{"formula": "TeO2", "sg": "Pnma", "xc": "DFT (r2SCAN)", "unit cell volume [Å³]": 179.2, "number of formula units Z": 4}
{"formula": "Rb6Te2SeS", "sg": "P3", "xc": "DFT (r2SCAN)", "unit cell volume (10 atoms) [Å³]": 416.7, "volume per atom [Å³]": 41.67}
{"formula": "Zn3La4Si", "sg": "P4/mmm", "xc": "DFT (r2SCAN)", "unit cell volume (Z = 1) [Å³]": 211.4}
{"formula": "ordered ZnSe0.25Te0.75", "sg": "Cm", "xc": "PET-MAD-S 1.6 (machine-learned potential)", "cell volume V (16 atoms) [Å³]": 432.9}
{"formula": "inverse spinel MgGa2O4", "sg": "Imma", "xc": "DFT (r2SCAN)", "unit cell volume (28 atoms) [Å³]": 283.4}
{"formula": "BiPd4SrAs2", "sg": "P4/mmm", "xc": "DFT (r2SCAN)", "volume of the unit cell [Å³]": 163.6, "number of atoms in the cell": 8}
{"formula": "Bi3TeO9B", "sg": "P6_3", "xc": "RPBE", "volume of the unit cell (28 atoms) [Å³]": 430.4}
{"formula": "CdSTe4", "sg": "Pmn2_1", "xc": "DFT-PBEsol", "unit cell volume [Å³]": 370.9, "number of formula units Z": 2}
{"formula": "Fe4CaBaO8", "sg": "P-31m", "xc": "r2SCAN+U", "volume of the unit cell [Å³]": 195.9, "number of formula units Z": 1}
{"formula": "BaPd2PGe", "sg": "P4mm", "xc": "PET-MAD-S 1.6 (machine-learned potential)", "unit cell volume [Å³]": 101.7, "number of formula units Z": 1}
{"formula": "alpha-PbO2-type GeO2", "xc": "r2SCANh", "cell volume V (Z = 4) [Å³]": 108.2}
{"formula": "NiTa2H2", "sg": "I4cm", "xc": "DFT (r2SCAN)", "cell volume (Z = 4) [Å³]": 201.4}
{"formula": "Ge8SiC", "sg": "Imm2", "xc": "DFT-PBEsol", "unit-cell volume (20 atoms) [Å³]": 401.5}
{"formula": "ZnCdSSe", "sg": "Pmm2", "xc": "PET-MAD-S 1.6 (machine-learned potential)", "cell volume [Å³]": 95.67, "number of formula units Z": 1}
{"formula": "ordered Hg0.5Cd0.5Se", "sg": "I-42d", "xc": "hybrid DFT (HSE06)", "unit cell volume (16 atoms) [Å³]": 468.9, "volume per atom [Å³]": 29.30}
{"formula": "AgCs2ICl6", "sg": "I4/mmm", "xc": "r2SCAN+rVV10", "cell volume [Å³]": 642.6, "number of formula units Z": 2, "volume per atom [Å³]": 32.13}